Simulation summary

compound & space group & case & theory & result \\
\hline
NbCuGe & Pnma & - & r²SCAN & plasma frequency ωp 1.79 eV; r.m.s. Fermi speed 4.59 ×10⁵ m/s; electrical resistivity times electron MFP 73.6 ×10⁻¹⁶ Ω m²; lowest Drude plasma frequency 1.66 eV; maximum plasma frequency 1.97 eV; ρλ product along the best axis 63.3 ×10⁻¹⁶ Ω m² \\
La3Pd5Ge & Imma & - & r²SCAN & La 5d orbital occupancy per atom 2.0; occupied La 5d band centre relative to EF -2.40 eV; La 4f orbital occupancy per atom 0.2; occupied La 4f band centre relative to EF -2.25 eV; Pd 4d orbital occupancy per atom 9.3; occupied Pd 4d band centre relative to EF -3.11 eV \\
YAgAl3 & I4mm & - & r²SCAN & density of states at the Fermi level 0.20 per eV per atom \\
Ca2CuNiN2 & P42/mnm & double counting: following, bands: r2scan, kelvin: 600, wavelength: 5000 & r²SCAN+DMFT at 600 K with no U on the anions, paramagnetic, from the conductivity under 0.5 eV & DMFT plasma energy from the partial conductivity sum rule with a cutoff of 0.5 eV 2.87 eV \\
Ba4La3F17 & P1 & Mg on La's site, site 1a at 0.34 0.21 0.91, in the growth that favours it most & r²SCAN with HSE06 band edges & formation energy in the +1 charge state with the Fermi level at the valence band maximum 1.77 eV; formation energy in the 0 charge state with the Fermi level at the valence band maximum 2.14 eV; formation energy in the -1 charge state with the Fermi level at the valence band maximum 3.14 eV \\
CaMg2Ir & Cmcm & - & PBEsol & N(E) within ~0.2 eV of EF 0.403 states/eV per atom \\
TaNbCN & P-3m1 & - & HSE06 & N(E) within ~0.2 eV of EF 0.378 states/eV per atom; Voigt–Reuss–Hill shear modulus 213.2 GPa; VRH Young's modulus 523.8 GPa; elastic constant C11 564.9 GPa; elastic constant C12 149.9 GPa; elastic constant C13 192.1 GPa \\
Ba3Pt2O9 & R-3c & at 600 K & r²SCAN & median mean free path of heat carriers 6.9 nm; median phonon group velocity (heat-carrying modes) 2.0 km/s; median lifetime of heat-carrying phonons 3.5 ps \\